DFT results

crystal & symmetry & case & theory & strain along the (001) plane normal [%] \\
\hline
Sr3Cu2Fe2O5S2 & I4/mmm & -1% biaxial strain in the (001) plane & r²SCAN & 0.992 \\
Co3PtNi2 & I4_1/amd & (001) plane strained biaxially by -1.2% & PBEsol & 1.417 \\
Gd2BiO2 & I4/mmm & +2% biaxial strain in the (001) plane & PBEsol & -1.409 \\